{"formula": "Na4P2Se6", "sg": "C2/m", "xc": "the study of doping limits (r2SCAN+rVV10, against HSE06's band edges)", "Fermi-level limit for hole doping, measured upward from the top of the valence band [eV]": 0.59, "n-type doping limit (E_CBM − EF) [eV]": 0.63, "lower of the two doping limits, each measured into the gap from its band edge [eV]": 0.59}
{"formula": "SrO3 (strontium oxide)", "sg": "Aea2", "xc": "r2SCAN", "strongest infrared line wavenumber [1/cm]": 208, "band strength A of the most intense IR absorption [km/mol]": 162, "summed IR intensity ΣI_IR [km/mol]": 772, "highest polar longitudinal optical phonon frequency [1/cm]": 917}
{"formula": "PdIn2Ga3", "sg": "P63/mmc", "xc": "r2SCAN", "bulk resistivity times mean free path along the axis where the product is largest [×10⁻¹⁶ Ω m²]": 16.0}
{"formula": "MgZr4N6 (magnesium zirconium nitride)", "sg": "C2/m", "xc": "Meep, on r2SCAN with the gap of HSE06", "extinction ratio of the wire grid at 248 nm [dB]": 43.6, "wire grid polarizer transmission (248 nm) [%]": 42}
{"formula": "intermetallic TiGaAl2", "sg": "P4/mmm", "xc": "r2SCAN", "elastic constant C11 [GPa]": 195, "elastic constant C12 [GPa]": 91.8, "elastic constant C13 [GPa]": 64.5, "elastic constant C33 [GPa]": 209, "elastic constant C44 [GPa]": 71.0, "elastic constant C66 [GPa]": 77.5}
{"formula": "nickel stannate (NiSnO3)", "sg": "R3c", "case": "Cu substitutional on Ni (Cu_Ni), substitution level 1/8", "xc": "r2SCAN", "a-axis lattice constant [Å]": 5.219, "c [Å]": 14.01, "average distance from the dopant site to its 6 nearest neighbors [Å]": 2.115, "relative change in volume per atom [%]": 0.169}
{"formula": "intermetallic Sc2MgAu4Zn", "sg": "R-3m", "xc": "r2SCAN", "Mg quadrupolar coupling magnitude [MHz]": 0.724, "highest ν_NQR(Mg) [MHz]": 0.217, "Vzz(Zn) [×10²¹ V/m²]": 0.34, "Zn quadrupolar asymmetry parameter ηQ": 0.00, "Zn quadrupolar coupling magnitude [MHz]": 0.992, "highest ν_NQR(Zn) [MHz]": 0.298}
{"formula": "Fe5Ge (iron germanide)", "sg": "P-3m1", "case": "(0001) surface plane, top layer half a plane of Ge, then Fe", "xc": "r2SCAN", "vacuum work function [eV]": 4.59}
{"formula": "C5H5CuN6O", "sg": "P21/c", "xc": "r2SCAN+rVV10", "hole effective mass along [100] [mₑ]": 1.3, "effective mass of holes in the b direction [mₑ]": 5.0}
{"formula": "Na4FeO3", "sg": "Cc", "xc": "r2SCAN+U", "remark": "without LO-TO splitting", "highest optical phonon frequency at Γ [1/cm]": 585}
{"formula": "CsNbB2O6", "sg": "Pmn21", "case": "O vacancy (V_O), Wyckoff site 2a, (x, y, z) = (0, 0.94, 0.39), atomic chemical potentials minimizing the defect formation energy", "xc": "r2SCAN with HSE06 band edges", "remark": "further charges may be stable", "defect formation energy at the valence band maximum (q = +2) [eV]": -6.31, "defect formation energy at the valence band maximum (q = +1) [eV]": -2.82}
{"formula": "LiBaDyTe3", "sg": "Cmcm", "xc": "r2SCAN+rVV10", "remark": "4f levels left out", "ΔE_hull [meV per atom]": 0.0, "ρ [g/cm³]": 5.99, "formation enthalpy with spin-orbit coupling [eV per atom]": -1.728}